Sr₂LaGaS₅ in I4/mcm; r2SCAN; unit cell volume (36 atoms) 839.2 Å³; volume per atom 23.31 Å³
ScZrN₂ in P4₂/mmc; r2SCAN; unit-cell volume (Z = 4) 187.0 Å³; volume per atom 11.69 Å³
trigonal Te in P3121; r2SCAN+D3(BJ); volume of the unit cell 101.8 Å³; number of atoms in the cell 3
zinc-blende cadmium sulfide in F4̄3m; PET-MAD-S 1.6 (machine-learned potential); unit-cell volume (8 atoms) 203.0 Å³; volume per atom 25.37 Å³
Cd₄NSbBr₂ in I4̄m2; PBEsol; volume of the unit cell 375.4 Å³; number of atoms in the cell 16; volume per atom 23.46 Å³
LiLa2FeO6 in R-3; HSE06 (remark: not the ground state); unit-cell volume (hexagonal axes) 335.4 Å³; number of atoms in the cell 30
Cu2PtSe6 in Pnnm; r2SCAN; unit cell volume (Z = 2) 360.5 Å³
InAlN₂ in R3̄m; CHGNet 0.3.0+D3(BJ) (machine-learned potential); unit cell volume (hexagonal axes) 126.3 Å³; number of formula units Z 3
Mo₂S₃Se in Imm2; r2SCAN+D3(BJ); volume of the unit cell 444.5 Å³; number of formula units Z 4
LiGe₂N₃ in Cmc2₁; optB86b-vdW; unit-cell volume (Z = 4) 268.6 Å³; volume per atom 11.19 Å³
Hf₂CuGa in Fm3̄m; vdW-DF3-opt2; volume of the conventional unit cell (Z = 4) 273.1 Å³
LaPdSe in P6₃/mmc; PBEsol; conventional cell volume (12 atoms) 261.4 Å³; volume per atom 21.78 Å³
Ca₂La₄Sn₂ON in I4/mmm; SevenNet-l3i5 (machine-learned potential); conventional cell volume 509.7 Å³; number of atoms in the cell 20; volume per atom 25.48 Å³
GdCuSi in P6₃/mmc; PBEsol; cell volume 110.6 Å³; number of atoms in the cell 6; volume per atom 18.43 Å³
TiW in Amm2; PBEsol; unit cell volume (16 atoms) 251.3 Å³
Na5LiSi2O7 in P-1; r2SCAN; unit cell volume (Z = 2) 356.4 Å³; volume per atom 11.88 Å³
vanadium nitride (VN) in P6₃mc; PBEsol; cell volume 41.55 Å³; number of formula units Z 2; volume per atom 10.39 Å³
Cs₃RbO₄ in C2; RPBE; conventional cell volume 458.6 Å³; number of formula units Z 2
Pb₃Cd₃SSe₅ in P3m1; HSE06; cell volume V 306.4 Å³; number of atoms in the cell 12
Mo₃WSe₈ in Pm; GFN1-xTB (tight binding) (remark: doubtful: it relaxed to a cell whose proportions differ from the given one's by over 8%); cell volume V 235.6 Å³; number of formula units Z 1
SrPbNb₂O₆ in I4̄2m; PBE; unit cell volume 269.4 Å³; number of formula units Z 2
Sr₃LaTiNb₃O₁₂ in R3̄m; r2SCAN; cell volume V (hexagonal axes) 775.8 Å³; number of formula units Z 3
eta2-AlCu; PBE; conventional cell volume (Z = 10) 284.7 Å³
Li₃Zn in Fm3̄m; PBEsol; unit cell volume (Z = 4) 253.7 Å³; volume per atom 15.86 Å³